| Formula | Space group | System | Theory | Result |
|---|---|---|---|---|
| ordered Mg₀.₅Zn₀.₅S | I4̄2d | at 600 K | r²SCAN | lattice thermal conductivity κ_L 6.6 W m-1 K-1; isotopically pure lattice thermal conductivity 6.7 W m-1 K-1; lattice thermal conductivity κ_L for 100 nm grains 3.6 W m-1 K-1; thermal diffusivity α (lattice only) 3.5 mm²/s; C_V 1.90 MJ/(m³ K); anharmonic phonon linewidth as a percentage of phonon frequency (weighted by heat capacity) 2.5 |
| ErSBr | Pmmn | - | HSE06+D3(BJ) | calculated bandgap energy 3.40 eV |
| Ba₅La | P2/m | - | r²SCAN | average Bader volume per Ba atom 55.5 Å³; average Bader volume per La atom 81.9 Å³ |
| Cs₂SnTe₃O₁₂ | R3̄m | - | r2SCAN shifted to the HSE06 gap | energy at which direct absorption first reaches 1 per micrometre 3.47 eV; calculated absorption threshold measured from the band-gap energy 0.85 eV; energy at which direct absorption first reaches 10 per micrometre 4.53 eV; 589 nm absorption coefficient due to k-conserving transitions 0.00 per μm; ideal solar cell efficiency for a 0.5 μm thick absorber with direct absorption only 1.2 % |